DFT results

[PBEsol] Rh1 Sr2 (Fm-3m) (remark: without LO-TO splitting): ω_max(Γ) = 127 cm-1
[PBEsol] Ag1 Cu1 Ga1 (Cc): lowest zone-center optical phonon frequency (negative if imaginary) = 63.29 cm-1, λ = 0.432, electron mean free path λ (300 K) = 10.43 nm
[r2SCAN with HSE06 band edges] BiTa7O19 (P-6c2), Pb on Bi's site, in the growth that favours it most (remark: further charges may be stable): E_f(q = -1, EF = E_VBM) = 2.29 eV
[r2SCAN] GdYO3 (Pnma): conduction-band density-of-states effective mass = 21 m_e, 300 K effective density of conduction-band states NC = 2.5e+21 cm^-3, spacing of the two lowest conduction bands in the spin channel of the CBM = 0.00 eV, hole eff. mass = 4.3 m_e, density-of-states mass md* for holes = 3.6 m_e, 300 K effective density of valence-band states NV = 1.7e+20 cm^-3
[r2SCAN] hexagonal Laves phase HfAl2: E_f = -0.5 eV/atom
[r2SCAN+rVV10 with HSE06 band edges] cubic KMgF3(100) on top of tetragonal Bi2OS2(001): valence-band offset (KMgF3 minus Bi2OS2) = -4.30 eV, conduction-band offset (KMgF3 minus Bi2OS2) = 4.56 eV
[r2SCAN] Ca2 Ir2 Sn1 (Immm): Ir 5d PDOS per atom integrated over occupied states = 8.4, barycentre of the filled part of the Ir 5d band referenced to the Fermi energy = -2.55 eV, Sn 5s PDOS per atom integrated over occupied states = 1.5, barycentre of the filled part of the Sn 5s band referenced to the Fermi energy = -8.13 eV, Sn 5p PDOS per atom integrated over occupied states = 3.1, barycentre of the filled part of the Sn 5p band referenced to the Fermi energy = -3.37 eV
[r2SCAN+U] CrBO3 (R-3c), (01-12) surface, ending in half a plane of BO over O, from the bulk band edges: surface electron affinity = 5.1 eV
[r2SCAN+SOC] Al1 H4 K1 O14 P4 (P-1), p-type conduction: peak τ-scaled power factor σS²/τ at 300 K = 15 ×10¹⁰ W/(m K² s), peak τ-scaled power factor σS²/τ at 600 K = 14 ×10¹⁰ W/(m K² s), peak τ-scaled power factor σS²/τ at 900 K = 14 ×10¹⁰ W/(m K² s)
[r2SCAN] Ti5FeSb2 (I4/mcm): bulk modulus = 123 GPa
[HSE06] K2 Mg2 P1 Sb1 (P4mm): theoretical band-gap energy = 1.9 eV
[r2SCAN] Cu2 Ga1 Ti3 (P4/mmm): Ga NQCC (absolute value) = 34.7 MHz, highest nuclear quadrupole resonance frequency of gallium = 17.4 MHz
[r2SCAN] Al1 Cu2 Ta1 (P3m1): atomic volume = 14 A^3/atom
[r2SCAN+rVV10] Rb1 S4 Sb2 (P-1), Mössbauer hyperfine parameters of 121Sb: average isomer shift relative to InSb = -4.79 mm/s
[r2SCAN] Eu2 Ir1 Li1 O6 (P2_1/c): ρλ along the worst axis = 165 ×10⁻¹⁶ Ω m², charge-current spin polarization Pj = 100 %
[r2SCAN+U] clinopyroxene CaCoSi2O6 (010) surface, terminated by a half layer of O, with Ca beneath, from the bulk band edges: E_vac − E_VBM = 6.4 eV